Computed values

compound	symmetry	theory	result
Sr<sub>2</sub>Zn<sub>3</sub>AlSn<sub>4</sub>	P-4m2, tetragonal	r2SCAN	states at the Fermi level 0.18 per eV per atom
LaMgPdGe<sub>2</sub>	I-4m2, tetragonal	r2SCAN	resistivity at 300 K (a) 18 μΩ cm; resistivity at 300 K (c) 26 μΩ cm